DFT results

compound & symmetry & functional & formation energy from the elements [eV atom⁻¹] & measured \\
\hline
CoPt & Cmcm & r²SCAN & -0.11 & CoPt (P4/mmm): formation enthalpy = -26.8 kJ/mol, or -0.139 eV/atom (ordered) \\
BaInMgSn$_2$ & I$\bar{4}$m2 & SevenNet-0 (machine-learned potential) & -0.48 & - \\
Na2Fe(PO4)F & Pbcn & r²SCAN+U & -2.46 & - \\
Ge$_4$Hf$_2$Nb$_3$ & P2$_1$/c & r²SCAN & -0.69 & - \\
AgCa$_4$Mg$_3$ & P4/mmm & r²SCAN & -0.12 & - \\
Cu$_3$F$_{12}$RuTl$_2$ & C2/m & r²SCAN & -1.93 & - \\
AlS$_2$SeTeTlZn & P1 & HSE06 & -0.65 & - \\
DyRh3B2 & P6/mmm & r²SCAN & -0.79 & - \\
C$_{14}$H$_7$ClN$_4$O$_5$ & P$\bar{1}$ & r²SCAN+rVV10 & -0.07 & - \\
gadolinium sesquitelluride & Pnma & r²SCAN+rVV10 & -1.65 & - \\
MnSn$_2$Ta$_6$ & P$\bar{6}$2m & r²SCAN & 0.03 & - \\
CaSc2Cu3 & P4/mmm & HSE06 & -0.17 & - \\